{"formula": "orthorhombic SrP5", "sg": "Pnma", "xc": "DFT (r2SCAN)", "distance to the convex hull [meV atom⁻¹]": 104, "atomisation energy per atom [eV atom⁻¹]": 3.56, "density of states at the Fermi level [per eV per atom]": 0.08, "bare linear specific-heat coefficient γ_b [mJ/(mol K²)]": 1.08, "theoretical density [g/cm3]": 3.10}
{"formula": "rhombohedral Sc6TaO12", "sg": "R-3", "xc": "DFT (r2SCAN)", "vibrational entropy at 50 K [J/(mol K)]": 19, "vibrational entropy at 100 K [J/(mol K)]": 78, "vibrational entropy at 200 K [J/(mol K)]": 228, "vibrational entropy at 298 K [J/(mol K)]": 361, "vibrational entropy at 600 K [J/(mol K)]": 650, "vibrational entropy at 1000 K [J/(mol K)]": 882}
{"formula": "hexagonal VGe2", "sg": "P6_222", "xc": "PBEsol+DMFT", "Sommerfeld coefficient γ [mJ/(mol K²)]": 8.052}
{"formula": "tetragonal Sc2MgZr", "sg": "P4mm", "xc": "DFT (r2SCAN)", "distance to the convex hull [meV atom⁻¹]": 51, "atomisation energy per atom [eV atom⁻¹]": 3.85, "density of states at the Fermi level [per eV per atom]": 0.53, "bare linear specific-heat coefficient γ_b [mJ/(mol K²)]": 5.00, "theoretical density [g/cm3]": 3.59}
{"formula": "Ba2PtAu3In4", "sg": "P-4m2", "xc": "DFT (r2SCAN)", "distance to the convex hull [meV atom⁻¹]": 26, "atomisation energy per atom [eV atom⁻¹]": 3.64, "density of states at the Fermi level [per eV per atom]": 0.51, "bare linear specific-heat coefficient γ_b [mJ/(mol K²)]": 12.1, "theoretical density [g/cm3]": 9.72, "formation energy E_f calculated with spin–orbit coupling (SOC) [eV atom⁻¹]": -0.674}
{"formula": "orthorhombic V2RhPd3", "sg": "Pmm2", "xc": "DFT (r2SCAN)", "distance to the convex hull [meV atom⁻¹]": 43, "atomisation energy per atom [eV atom⁻¹]": 4.81, "density of states at the Fermi level [per eV per atom]": 0.75, "bare linear specific-heat coefficient γ_b [mJ/(mol K²)]": 10.56, "theoretical density [g/cm3]": 10.23}
{"formula": "monoclinic Ag4ZnIn", "sg": "C2/m", "xc": "DFT (r2SCAN)", "distance to the convex hull [meV atom⁻¹]": 30, "atomisation energy per atom [eV atom⁻¹]": 2.58, "density of states at the Fermi level [per eV per atom]": 0.22, "bare linear specific-heat coefficient γ_b [mJ/(mol K²)]": 3.12, "theoretical density [g/cm3]": 9.64}
{"formula": "hexagonal Ti4CuGaN2", "sg": "P-6m2", "xc": "DFT (r2SCAN)", "distance to the convex hull [meV atom⁻¹]": 73, "atomisation energy per atom [eV atom⁻¹]": 5.54, "density of states at the Fermi level [per eV per atom]": 0.55, "bare linear specific-heat coefficient γ_b [mJ/(mol K²)]": 10.32, "theoretical density [g/cm3]": 5.79}